Ge3Si5 (#164) | r2SCAN+rVV10 | unit cell volume: 335.0 Å³ | number of formula units Z: 2
Zn4Hg2Se4TeS (#8) | PET-MAD-S 1.6 (machine-learned potential) | unit cell volume: 606.5 Å³ | number of atoms in the cell: 24
BiInO2S (#99) | r2SCAN | unit cell volume: 91.98 Å³ | number of formula units Z: 1
Ca2Au2Al (#15) | PBEsol | unit cell volume: 455.5 Å³ | number of atoms in the cell: 20
KNi2PBr (I4mm) | WC | unit cell volume (Z = 2): 190.9 Å³
BaHgTiSe4 (#82) | r2SCAN | unit cell volume (Z = 2): 431.9 Å³
ZnBeTe2 (#160) | HSEsol | unit cell volume (hexagonal axes, 12 atoms): 298.8 Å³
Sc3CuO (Pm-3m) | PBEsol | unit cell volume: 78.60 Å³ | number of formula units Z: 1
Fe2Pt2Ni (#107) | PET-OMat-S (machine-learned potential) | unit cell volume (10 atoms): 132.8 Å³
La2ScGe2 (P4/mbm) | PBEsol | unit cell volume: 251.7 Å³ | number of formula units Z: 2 | volume per atom: 25.17 Å³
Li2ClBr (#122) | r2SCAN | unit cell volume (16 atoms): 362.0 Å³
cubic BaTiO3 (Pm-3m) | PBE+U | unit cell volume (5 atoms): 66.47 Å³